First-principles data

According to r2SCAN, tetragonal MgCa3Sr4 (P4/mmm, No. 123) has a bulk modulus of 16 GPa.